Calculated properties

Au14GaSb (Amm2, No. 38)
functional: r2SCAN
plasma frequency: 5.43 eV
rms Fermi velocity: 8.50 ×10⁵ m/s
resistivity times mean free path: 15.3 ×10⁻¹⁶ Ω m²
lowest plasma frequency: 5.34 eV
highest plasma frequency: 5.51 eV
resistivity times mean free path along best axis: 14.8 ×10⁻¹⁶ Ω m²